Simulation summary

We ran RPBE on the (001) surface of Ta2Mo16H3Te24 (P-1) (slab: large) and found that its adsorption energy of C by RPBE is 3.41 eV, its adsorption energy of O by RPBE is -0.62 eV and its adsorption energy of C less that of O by RPBE is 4.03 eV.
We ran RPBE on the (100) surface of CoSn2Ge (Cmce) and found that its adsorption energy of C by RPBE is 3.96 eV, its adsorption energy of CH3 by RPBE is 1.04 eV and its adsorption energy of C less that of CH3 by RPBE is 2.92 eV.
When the (104) surface of MnFe3Al4 (P4/mmm) is calculated with RPBE, the adsorption energy of C by RPBE is 2.29 eV.
We ran RPBE on the (001) surface of SrIr2Si2 (I4/mmm) and found that its adsorption energy of C by RPBE is 3.95 eV.